First-principles data

HSE06 gives the (100) face of tetragonal PoGa₂Se₄ [I4/m, #87] (slab thickness = 7.5 Å) a calculated band gap of 2.22 eV. TPSSh gives orthorhombic Ag₂SnS₂Te [Cmc2₁, #36] a calculated band gap of 1.00 eV. HSE06 predicts that Rb2(HF)(BF4)F [Cm] has a calculated band gap of 8.95 eV. r2SCAN50 gives orthorhombic CdP₂ a calculated band gap of 4.27 eV. When CdP2 (phase not stated) is measured, the band gap is 2.02 eV. PBEsol predicts that the (110) face of orthorhombic HfTi₃Si₄ [Pmc2₁, #26] (slab thickness = 8.3 Å) has a calculated band gap of 0.00 eV. HSE06 gives rhombohedral NaYTe₂ [R3̄m, #166] a calculated band gap of 1.86 eV. HSE06 gives FrAlS2 [C2/c] a calculated band gap of 4.32 eV. mBEEF predicts that monoclinic MgRh₂Zn₃ [P2₁/m, #11] has a calculated band gap of 0.00 eV. HSE06 gives tetragonal NiMnF₈ [P4̄2₁m, #113] a calculated band gap of 3.13 eV. r2SCAN+D3(BJ) gives triclinic CH₈N₄O₄Se [P1̄, #2] a calculated band gap of 4.88 eV. HSE06 gives monoclinic Y₂FeAlO₆ [P2₁/c, #14] a calculated band gap of 3.83 eV. r2SCAN predicts that tetragonal BaSrZr₂O₆ [I4̄2m, #121] has a calculated band gap of 4.03 eV.